First-principles data

We ran r2SCAN+rVV10 with HSE06 band edges on Ba on Cs's site in Cs2RbGe2Br7 (space group C2/m) (in equilibrium with the phases into which the crystal would decompose) (remark: further charges may be stable) and found that its E_f(q = +1, E_F = E_VBM) is 0.45 eV and its E_f(q = 0, E_F = E_VBM) is 1.88 eV.
When a native O interstitial (O_i) in monoclinic Lu2Ti4O11 (space group C2/c) (growth conditions most conducive to defect formation) is calculated with r2SCAN with HSE06 band edges (remark: further charges may be stable), the E_f(q = +3, E_F = E_VBM) is -0.43 eV, the E_f(q = +2, E_F = E_VBM) is 0.46 eV, the E_f(q = +1, E_F = E_VBM) is 1.33 eV, the E_f(q = 0, E_F = E_VBM) is 2.46 eV and the E_f(q = -1, E_F = E_VBM) is 5.70 eV.
When an Al-on-Cu antisite (Al_Cu) in chalcopyrite copper aluminum telluride (growth conditions most conducive to defect formation) is calculated with r2SCAN+rVV10 with HSE06 band edges (remark: further charges may be stable), the E_f(q = -4, E_F = E_VBM) is 11.04 eV.
We ran r2SCAN with HSE06 band edges on a native Zn interstitial (Zn_i) in triclinic K2Zn(H2P2O7)2·2H2O (space group P-1) (growth conditions most conducive to defect formation) (remark: further charges may be stable) and found that its E_f(q = +2, E_F = E_VBM) is -2.90 eV, its E_f(q = +1, E_F = E_VBM) is 0.62 eV and its E_f(q = 0, E_F = E_VBM) is 4.69 eV.
When Cu-site Mg (Mg_Cu) in orthorhombic Cu2CdSiTe2S2 (space group Fmm2) (growth conditions most conducive to defect formation) is calculated with r2SCAN with HSE06 band edges, the E_f(q = +1, E_F = E_VBM) is 0.48 eV, the E_f(q = 0, E_F = E_VBM) is 1.63 eV and the E_f(q = -1, E_F = E_VBM) is 3.06 eV.
When a Hg vacancy (V_Hg) in tetragonal ordered Hg0.5Cd0.5Te (space group P-4m2) (growth conditions most conducive to defect formation) is calculated with r2SCAN+rVV10 with HSE06 band edges, the E_f(q = +4, E_F = E_VBM) is 2.17 eV, the E_f(q = +3, E_F = E_VBM) is 1.86 eV, the E_f(q = +2, E_F = E_VBM) is 1.62 eV, the E_f(q = 0, E_F = E_VBM) is 1.34 eV and the E_f(q = -2, E_F = E_VBM) is 1.85 eV.
When a native O interstitial (O_i) in spinel zinc indate (growth conditions most conducive to defect formation) is calculated with r2SCAN with HSE06 band edges, the E_f(q = +1, E_F = E_VBM) is 1.72 eV, the E_f(q = 0, E_F = E_VBM) is 3.12 eV, the E_f(q = -1, E_F = E_VBM) is 6.66 eV and the E_f(q = -2, E_F = E_VBM) is 9.98 eV.
When Mg-site Li (Li_Mg) in wurtzite-derived Mg2PN3 (growth conditions most conducive to defect formation) is calculated with r2SCAN with HSE06 band edges (remark: further charges may be stable), the E_f(q = 0, E_F = E_VBM) is 1.77 eV and the E_f(q = -1, E_F = E_VBM) is 2.44 eV.
When O vacancy in Cu3POSe3 (space group Cm) (in the growth that favours it most) is calculated with r2SCAN with HSE06 band edges (remark: further charges may be stable), the E_f(q = 0, E_F = E_VBM) is 0.31 eV.
We ran r2SCAN+rVV10 with HSE06 band edges on a Se vacancy (V_Se) in rhombohedral CdGa4Sb4Se (space group R3m) (growth conditions most conducive to defect formation) and found that its E_f(q = +2, E_F = E_VBM) is 2.10 eV, its E_f(q = +1, E_F = E_VBM) is 2.14 eV, its E_f(q = 0, E_F = E_VBM) is 1.46 eV, its E_f(q = -1, E_F = E_VBM) is 2.10 eV and its E_f(q = -2, E_F = E_VBM) is 2.75 eV.
We ran r2SCAN+rVV10 with HSE06 band edges on Se-site N (N_Se) in monoclinic Ba3P2Se8 (space group P21/c) (Wyck. 4e, frac. coords 0.12 0.55 0.15, defect's lowest-energy growth limit) (remark: further charges may be stable) and found that its E_f(q = 0, E_F = E_VBM) is 2.63 eV and its E_f(q = -1, E_F = E_VBM) is 3.31 eV.
We ran r2SCAN with HSE06 band edges on N on O's site in alpha-SrSiO3 (space group C2/c) (site 8f at 0.11 0.31 0.75, in the growth that favours it most) (remark: further charges may be stable) and found that its E_f(q = 0, E_F = E_VBM) is 2.17 eV and its E_f(q = -1, E_F = E_VBM) is 4.64 eV.
When a Cl vacancy (V_Cl) in tetragonal potassium μ-oxo-bis(pentachlororuthenate(IV)) (K4Ru2OCl10) (space group I4/mmm) (4e (0, 0, 0.24), μ_i from equilibrium with the host's decomposition phases) is calculated with r2SCAN+rVV10 with HSE06 band edges (remark: further charges may be stable), the E_f(q = +1, E_F = E_VBM) is -0.39 eV.
We ran r2SCAN with HSE06 band edges on Sr-site Sm (Sm_Sr) in triclinic SrSi7P10 (space group P1) (growth conditions most conducive to defect formation) and found that its E_f(q = +1, E_F = E_VBM) is 0.17 eV and its E_f(q = 0, E_F = E_VBM) is 1.43 eV.
When a native Cs interstitial (Cs_i) in tetragonal CsRb2CdH5 (space group I4/mcm) (chemical potentials set by the host's decomposition products) is calculated with r2SCAN with HSE06 band edges, the E_f(q = +1, E_F = E_VBM) is -0.09 eV, the E_f(q = 0, E_F = E_VBM) is 3.17 eV and the E_f(q = -1, E_F = E_VBM) is 7.27 eV.
When As-site Te (Te_As) in skutterudite iridium triarsenide (growth conditions most conducive to defect formation) is calculated with r2SCAN with HSE06 band edges (remark: further charges may be stable), the E_f(q = +1, E_F = E_VBM) is 0.92 eV, the E_f(q = 0, E_F = E_VBM) is 1.25 eV and the E_f(q = -1, E_F = E_VBM) is 1.43 eV.
We ran r2SCAN with HSE06 band edges on a Ge-on-Ga antisite (Ge_Ga) in tetragonal Ga2GeSe (space group I-42d) (growth conditions most conducive to defect formation) and found that its E_f(q = +1, E_F = E_VBM) is 0.31 eV, its E_f(q = 0, E_F = E_VBM) is 1.45 eV and its E_f(q = -1, E_F = E_VBM) is 2.70 eV.
When Se-site F (F_Se) in orthorhombic SrIn2Se4 (space group Fddd) (Wyckoff site 32h, x = 0.01, y = 0.0, z = 0.16, growth conditions giving the lowest defect formation energy) is calculated with r2SCAN+rVV10 with HSE06 band edges, the E_f(q = +1, E_F = E_VBM) is 0.18 eV and the E_f(q = -1, E_F = E_VBM) is 3.53 eV.
When Cu-site Fe (Fe_Cu) in monoclinic CuGaOS (space group P21/c) (growth conditions most conducive to defect formation) is calculated with r2SCAN with HSE06 band edges, the E_f(q = +1, E_F = E_VBM) is 0.35 eV and the E_f(q = 0, E_F = E_VBM) is 1.41 eV.
We ran r2SCAN with HSE06 band edges on an O vacancy (V_O) in orthorhombic ordered Mg0.75Hg0.25O (space group Cmmm) (4h position, fractional coordinates 0.22, 0, 0.5, at the chemical potentials of the compound's decomposition products) (remark: further charges may be stable) and found that its E_f(q = +2, E_F = E_VBM) is -0.59 eV, its E_f(q = +1, E_F = E_VBM) is 0.59 eV and its E_f(q = 0, E_F = E_VBM) is 1.77 eV.
We ran r2SCAN with HSE06 band edges on Ta-site Ti (Ti_Ta) in monoclinic aluminium tantalate (AlTaO4) (space group C2/m) (growth conditions most conducive to defect formation) and found that its E_f(q = +2, E_F = E_VBM) is 0.31 eV, its E_f(q = 0, E_F = E_VBM) is 1.89 eV and its E_f(q = -1, E_F = E_VBM) is 3.20 eV.
We ran r2SCAN with HSE06 band edges on interstitial H in Na2PdP2O7 (space group C2/c) (in the growth that favours it most) and found that its E_f(q = +1, E_F = E_VBM) is -0.44 eV, its E_f(q = 0, E_F = E_VBM) is 1.94 eV and its E_f(q = -1, E_F = E_VBM) is 4.68 eV.
When H at an interstitial site (H_i) in orthorhombic Ag2HgSnSe4 (space group Pmn21) (growth conditions most conducive to defect formation) is calculated with r2SCAN+rVV10 with HSE06 band edges, the E_f(q = +1, E_F = E_VBM) is 0.75 eV, the E_f(q = 0, E_F = E_VBM) is 1.17 eV and the E_f(q = -1, E_F = E_VBM) is 2.14 eV.
When O-site N (N_O) in β-aluminium titanate (space group Cmcm) (Wyckoff 4c, x = 0, y = 0.24, z = 0.25, in the chemical potential limit that most favors the defect) is calculated with r2SCAN with HSE06 band edges, the E_f(q = 0, E_F = E_VBM) is 2.89 eV and the E_f(q = -1, E_F = E_VBM) is 4.23 eV.
When Sr on Zn's site in SrZn2(AsO4)2 (space group P21/c) (site 4e at 0.43 0.07 0.72, in the growth that favours it most) is calculated with r2SCAN with HSE06 band edges (remark: further charges may be stable), the E_f(q = +2, E_F = E_VBM) is 0.71 eV, the E_f(q = +1, E_F = E_VBM) is 0.05 eV and the E_f(q = 0, E_F = E_VBM) is 1.20 eV.
We ran r2SCAN with HSE06 band edges on K vacancy in CsK2Ho(PO4)2 (space group P-3m1) (in the growth that favours it most) (remark: further charges may be stable) and found that its E_f(q = 0, E_F = E_VBM) is 1.07 eV and its E_f(q = -1, E_F = E_VBM) is 2.68 eV.
When an Y-on-Cu antisite (Y_Cu) in hexagonal Y3CuGeSe7 (space group P63) (growth conditions most conducive to defect formation) is calculated with r2SCAN with HSE06 band edges (remark: further charges may be stable), the E_f(q = +2, E_F = E_VBM) is -0.26 eV and the E_f(q = 0, E_F = E_VBM) is 3.48 eV.
We ran r2SCAN+rVV10 with HSE06 band edges on a native Se interstitial (Se_i) in orthorhombic ordered Hg0.5Zn0.5Se (space group Pna21) (growth conditions most conducive to defect formation) and found that its E_f(q = +2, E_F = E_VBM) is 1.01 eV, its E_f(q = +1, E_F = E_VBM) is 1.19 eV and its E_f(q = 0, E_F = E_VBM) is 1.53 eV.
We ran r2SCAN with HSE06 band edges on interstitial O in PtIn6Ge2O9 (space group Fm-3m) (in the growth that favours it most) and found that its E_f(q = +1, E_F = E_VBM) is 1.81 eV, its E_f(q = 0, E_F = E_VBM) is 2.66 eV and its E_f(q = -1, E_F = E_VBM) is 4.25 eV.
We ran r2SCAN with HSE06 band edges on Sr-site La (La_Sr) in monoclinic Sr2Zr3O8 (space group C2/m) (growth conditions most conducive to defect formation) (remark: further charges may be stable) and found that its E_f(q = +1, E_F = E_VBM) is -4.65 eV and its E_f(q = 0, E_F = E_VBM) is 0.21 eV.
We ran r2SCAN with HSE06 band edges on a Ni-on-Ag antisite (Ni_Ag) in orthorhombic AgNiSbS3 (space group P212121) (growth conditions most conducive to defect formation) (remark: further charges may be stable) and found that its E_f(q = +1, E_F = E_VBM) is -0.54 eV, its E_f(q = 0, E_F = E_VBM) is 0.33 eV and its E_f(q = -1, E_F = E_VBM) is 1.73 eV.
We ran r2SCAN with HSE06 band edges on a Ca-on-Ti antisite (Ca_Ti) in layered perovskite Ca3Ti2O7 (growth conditions most conducive to defect formation) and found that its E_f(q = -1, E_F = E_VBM) is 4.79 eV and its E_f(q = -2, E_F = E_VBM) is 6.09 eV.